Computed values

We ran r²SCAN on lead(II) phosphate [C2/c, No. 15] and found that its electrons per atom (filled shells, O 2p) is 5.0 and its band centre from the valence band top (filled shells, O 2p) is -2.79 eV.
When ScTl2CsI6 [R3, No. 146] is calculated with r2SCAN+rVV10, the electrons per atom (filled shells, I 5p) is 5.4 and the band centre from the valence band top (filled shells, I 5p) is -1.54 eV.
When PdTl2I2Cl2 [Pmm2, No. 25] is calculated with r2SCAN+rVV10, the electrons per atom (filled shells, Tl 6s) is 2.0, the band centre from the valence band top (filled shells, Tl 6s) is -3.91 eV, the electrons per atom (filled shells, Tl 6p) is 0.8, the electrons per atom (filled shells, Pd 4d) is 9.0, the band centre from the valence band top (filled shells, Pd 4d) is -2.00 eV and the electrons per atom (filled shells, I 5p) is 5.1.
We ran r2SCAN+U on IrNi2CuO6 [P1, No. 1] and found that its electrons per atom (filled shells, O 2p) is 5.0 and its band centre from the valence band top (filled shells, O 2p) is -3.84 eV.
When Ta5TiC3 [C2/m, No. 12] is calculated with r²SCAN, the electrons per atom (filled shells, Ti 3d) is 2.8, the band centre from the Fermi level (filled shells, Ti 3d) is -2.40 eV, the electrons per atom (filled shells, Ta 5d) is 3.9, the band centre from the Fermi level (filled shells, Ta 5d) is -3.16 eV, the electrons per atom (filled shells, C 2p) is 3.3 and the band centre from the Fermi level (filled shells, C 2p) is -4.80 eV.
We ran r2SCAN+rVV10 on La3BiSe6 [Cmc21] and found that its electrons per atom (filled shells, Se 4p) is 4.6 and its band centre from the valence band top (filled shells, Se 4p) is -1.68 eV.
When SnY3Rb3Se8 [R-3m, No. 166] is calculated with r2SCAN+rVV10, the electrons per atom (filled shells, Rb 4p) is 6.0, the band centre from the valence band top (filled shells, Rb 4p) is -10.48 eV, the electrons per atom (filled shells, Y 4d) is 1.7, the electrons per atom (filled shells, Sn 5s) is 1.3, the band centre from the valence band top (filled shells, Sn 5s) is -7.08 eV and the electrons per atom (filled shells, Sn 5p) is 2.0.
We ran r²SCAN on MnTaP [Pnma, No. 62] and found that its electrons per atom (filled shells, Ta 5d) is 4.3, its band centre from the Fermi level (filled shells, Ta 5d) is -3.52 eV, its electrons per atom (filled shells, Mn 3d) is 5.9, its band centre from the Fermi level (filled shells, Mn 3d) is -2.57 eV, its electrons per atom (filled shells, P 3p) is 3.7 and its band centre from the Fermi level (filled shells, P 3p) is -5.86 eV.
We ran r²SCAN on Ga3Ir2V3 [P-62m, No. 189] and found that its electrons per atom (filled shells, Ga 4p) is 2.3 and its band centre from the Fermi level (filled shells, Ga 4p) is -3.60 eV.
We ran r²SCAN on Fe3GeN [P-4m2, No. 115] and found that its electrons per atom (filled shells, N 2p) is 4.3 and its band centre from the Fermi level (filled shells, N 2p) is -6.64 eV.
When ordered W0.75Mo2.25Ge [Pm, No. 6] is calculated with r²SCAN, the electrons per atom (filled shells, W 5d) is 5.0, the band centre from the Fermi level (filled shells, W 5d) is -3.28 eV, the electrons per atom (filled shells, Mo 4d) is 5.3, the band centre from the Fermi level (filled shells, Mo 4d) is -3.15 eV, the electrons per atom (filled shells, Ge 4s) is 1.2 and the band centre from the Fermi level (filled shells, Ge 4s) is -10.53 eV.
When LaCr2CmO6 [Pmc21, No. 26] is calculated with r2SCAN+U, the electrons per atom (filled shells, La 5d) is 1.2, the band centre from the valence band top (filled shells, La 5d) is -3.63 eV, the electrons per atom (filled shells, La 4f) is 0.2, the band centre from the valence band top (filled shells, La 4f) is -2.60 eV, the electrons per atom (filled shells, Cr 3d) is 4.1 and the band centre from the valence band top (filled shells, Cr 3d) is -2.34 eV.
When Sn2Cu2La [C2/m, No. 12] is calculated with r²SCAN, the electrons per atom (filled shells, La 5d) is 2.2, the band centre from the Fermi level (filled shells, La 5d) is -2.29 eV, the electrons per atom (filled shells, La 4f) is 0.2, the band centre from the Fermi level (filled shells, La 4f) is -1.63 eV, the electrons per atom (filled shells, Cu 3d) is 9.7 and the band centre from the Fermi level (filled shells, Cu 3d) is -3.29 eV.
When La4Ge5Si2 [P2/m, No. 10] is calculated with r²SCAN, the electrons per atom (filled shells, Ge 4p) is 2.6, the band centre from the Fermi level (filled shells, Ge 4p) is -2.81 eV, the electrons per atom (filled shells, Si 3p) is 2.7 and the band centre from the Fermi level (filled shells, Si 3p) is -3.64 eV.
We ran r²SCAN on Ga4La [I4/mmm, No. 139] and found that its electrons per atom (filled shells, La 5d) is 2.0, its band centre from the Fermi level (filled shells, La 5d) is -3.03 eV, its electrons per atom (filled shells, La 4f) is 0.2, its band centre from the Fermi level (filled shells, La 4f) is -1.48 eV, its electrons per atom (filled shells, Ga 4s) is 1.0 and its band centre from the Fermi level (filled shells, Ga 4s) is -7.00 eV.
We ran r2SCAN+rVV10 on Y5Te6 [C2/m, No. 12] and found that its electrons per atom (filled shells, Y 4d) is 2.1, its electrons per atom (filled shells, Te 5s) is 1.7, its band centre from the Fermi level (filled shells, Te 5s) is -12.41 eV, its electrons per atom (filled shells, Te 5p) is 4.5 and its band centre from the Fermi level (filled shells, Te 5p) is -4.04 eV.
When barium stannate [Pnma, No. 62] is calculated with r²SCAN, the electrons per atom (filled shells, Ba 5p) is 6.0, the band centre from the valence band top (filled shells, Ba 5p) is -9.96 eV, the electrons per atom (filled shells, Sn 5s) is 0.8, the band centre from the valence band top (filled shells, Sn 5s) is -6.14 eV, the electrons per atom (filled shells, Sn 5p) is 1.0 and the band centre from the valence band top (filled shells, Sn 5p) is -2.88 eV.
When PdNi2MgN [P4/mmm, No. 123] is calculated with r²SCAN, the electrons per atom (filled shells, Ni 3d) is 8.7, the band centre from the Fermi level (filled shells, Ni 3d) is -1.82 eV, the electrons per atom (filled shells, Pd 4d) is 9.6, the band centre from the Fermi level (filled shells, Pd 4d) is -2.81 eV, the electrons per atom (filled shells, N 2p) is 4.5 and the band centre from the Fermi level (filled shells, N 2p) is -5.86 eV.
When GaIrCa [Pnma, No. 62] is calculated with r²SCAN, the electrons per atom (filled shells, Ir 5d) is 8.4, the band centre from the Fermi level (filled shells, Ir 5d) is -2.36 eV, the electrons per atom (filled shells, Ga 4s) is 1.4, the band centre from the Fermi level (filled shells, Ga 4s) is -6.84 eV, the electrons per atom (filled shells, Ga 4p) is 2.3 and the band centre from the Fermi level (filled shells, Ga 4p) is -3.17 eV.
We ran r²SCAN on Zn3WHf4 [P4/mmm, No. 123] and found that its electrons per atom (filled shells, Hf 5d) is 3.4, its band centre from the Fermi level (filled shells, Hf 5d) is -1.87 eV, its electrons per atom (filled shells, W 5d) is 5.1, its band centre from the Fermi level (filled shells, W 5d) is -1.64 eV, its electrons per atom (filled shells, Zn 3d) is 9.9 and its band centre from the Fermi level (filled shells, Zn 3d) is -7.23 eV.
We ran r²SCAN on BiLaO2S [P21/m, No. 11] and found that its electrons per atom (filled shells, La 5d) is 1.3, its band centre from the valence band top (filled shells, La 5d) is -2.71 eV, its electrons per atom (filled shells, La 4f) is 0.2, its band centre from the valence band top (filled shells, La 4f) is -1.79 eV, its electrons per atom (filled shells, Bi 6s) is 1.8 and its band centre from the valence band top (filled shells, Bi 6s) is -8.79 eV.
When Co10FeMn4Ge5 [R-3m, No. 166] is calculated with r²SCAN, the electrons per atom (filled shells, Mn 3d) is 5.8, the band centre from the Fermi level (filled shells, Mn 3d) is -2.45 eV, the electrons per atom (filled shells, Fe 3d) is 6.6, the band centre from the Fermi level (filled shells, Fe 3d) is -3.47 eV, the electrons per atom (filled shells, Co 3d) is 8.0 and the band centre from the Fermi level (filled shells, Co 3d) is -2.09 eV.
We ran r²SCAN on MoSi2-type FeAl2 [I4/mmm] and found that its electrons per atom (filled shells, Fe 3d) is 7.1, its band centre from the Fermi level (filled shells, Fe 3d) is -1.85 eV, its electrons per atom (filled shells, Al 3p) is 2.3 and its band centre from the Fermi level (filled shells, Al 3p) is -4.29 eV.
When NpBrCl2 [Cc, No. 9] is calculated with r2SCAN+U, the electrons per atom (filled shells, Np 6d) is 1.6, the electrons per atom (filled shells, Np 5f) is 4.2, the band centre from the valence band top (filled shells, Np 5f) is -0.57 eV, the electrons per atom (filled shells, Br 4p) is 5.3, the band centre from the valence band top (filled shells, Br 4p) is -2.60 eV and the electrons per atom (filled shells, Cl 3p) is 5.4.
We ran r2SCAN+rVV10 on C5H5F5O2Zn [P-1, No. 2] and found that its electrons per atom (filled shells, Zn 3d) is 9.9, its band centre from the valence band top (filled shells, Zn 3d) is -5.26 eV, its electrons per atom (filled shells, H 1s) is 0.7, its band centre from the valence band top (filled shells, H 1s) is -4.45 eV, its electrons per atom (filled shells, C 2p) is 2.3 and its band centre from the valence band top (filled shells, C 2p) is -5.33 eV.
When BiGa3B4O12 [R32, No. 155] is calculated with r²SCAN, the electrons per atom (filled shells, Ga 4p) is 0.8, the band centre from the valence band top (filled shells, Ga 4p) is -4.93 eV, the electrons per atom (filled shells, B 2p) is 1.0, the band centre from the valence band top (filled shells, B 2p) is -4.97 eV, the electrons per atom (filled shells, O 2p) is 4.9 and the band centre from the valence band top (filled shells, O 2p) is -3.33 eV.
When Sn3Rh6LaSi [P-6m2, No. 187] is calculated with r²SCAN, the electrons per atom (filled shells, Sn 5s) is 1.3, the band centre from the Fermi level (filled shells, Sn 5s) is -8.00 eV, the electrons per atom (filled shells, Sn 5p) is 2.6, the band centre from the Fermi level (filled shells, Sn 5p) is -3.44 eV, the electrons per atom (filled shells, Si 3p) is 2.6 and the band centre from the Fermi level (filled shells, Si 3p) is -4.39 eV.
We ran r2SCAN+rVV10 on K2PdBr6 [Fm-3m] and found that its electrons per atom (filled shells, K 3p) is 6.0, its band centre from the valence band top (filled shells, K 3p) is -12.33 eV, its electrons per atom (filled shells, Pd 4d) is 8.5, its band centre from the valence band top (filled shells, Pd 4d) is -3.63 eV, its electrons per atom (filled shells, Br 4p) is 5.4 and its band centre from the valence band top (filled shells, Br 4p) is -1.68 eV.
We ran r²SCAN on ordered Hf1.5Ti0.5N [Amm2, No. 38] and found that its electrons per atom (filled shells, Hf 5d) is 2.8, its band centre from the Fermi level (filled shells, Hf 5d) is -2.42 eV, its electrons per atom (filled shells, Ti 3d) is 2.7, its band centre from the Fermi level (filled shells, Ti 3d) is -2.00 eV, its electrons per atom (filled shells, N 2p) is 4.1 and its band centre from the Fermi level (filled shells, N 2p) is -5.33 eV.
When CaLaGa3O7 [Cmm2] is calculated with r²SCAN, the electrons per atom (filled shells, La 5d) is 1.1, the band centre from the valence band top (filled shells, La 5d) is -2.11 eV, the electrons per atom (filled shells, La 4f) is 0.2, the band centre from the valence band top (filled shells, La 4f) is -1.33 eV, the electrons per atom (filled shells, Ga 4s) is 0.5 and the band centre from the valence band top (filled shells, Ga 4s) is -4.94 eV.
We ran r2SCAN+rVV10 on Ca2AgAuBi2 [Pm] and found that its electrons per atom (filled shells, Bi 6p) is 4.3 and its band centre from the Fermi level (filled shells, Bi 6p) is -2.85 eV.
We ran r2SCAN+rVV10 on C11H15NO3 [P-1, No. 2] and found that its electrons per atom (filled shells, C 2p) is 2.8, its band centre from the valence band top (filled shells, C 2p) is -4.99 eV, its electrons per atom (filled shells, H 1s) is 0.7, its band centre from the valence band top (filled shells, H 1s) is -5.64 eV, its electrons per atom (filled shells, O 2p) is 4.6 and its band centre from the valence band top (filled shells, O 2p) is -4.07 eV.